{"formula": "V₂SiO₄", "sg": "Fd3̄m", "case": "temperature: 300", "xc": "Boltzmann equation in r2SCAN+U", "remark": "without scattering by spins", "average lattice thermal conductivity at 300 K (r2SCAN+U) [W m-1 K-1]": 35.5, "smallest principal value of the lattice thermal conductivity tensor at 300 K from the Boltzmann transport equation with r²SCAN+U [W m-1 K-1]": 35.47, "κL,max/κL,min at 300 K from the r²SCAN+U phonon BTE": 1.00}
{"formula": "CaCuAs", "sg": "P31m", "case": "nickel substitutional on copper, substitution level 1/9", "xc": "PBEsol+DMFT", "largest lasting magnetic moment of any d shell in the paramagnetic regime [Bohr magnetons]": 0.876, "largest instantaneous d-shell magnetic moment [Bohr magnetons]": 1.057}
{"formula": "lanthanum hafnate pyrochlore", "case": "hydrogen interstitial", "xc": "r2SCAN with HSE06 band edges", "charge-state transition level (+/-) referenced to the VBM [eV]": 3.50, "charge-state transition level (+/-) under the CBM [eV]": 2.49}
{"formula": "Sc₂SiS", "sg": "R3̄m", "xc": "DFT-r2SCAN", "rms displacement of Sc along c at 298 K [Å]": 0.081, "rms displacement of Sc perpendicular to c at 298 K [Å]": 0.080, "rms displacement of Si along c at 298 K [Å]": 0.072, "rms displacement of Si perpendicular to c at 298 K [Å]": 0.082, "rms displacement of S along c at 298 K [Å]": 0.076, "rms displacement of S perpendicular to c at 298 K [Å]": 0.076}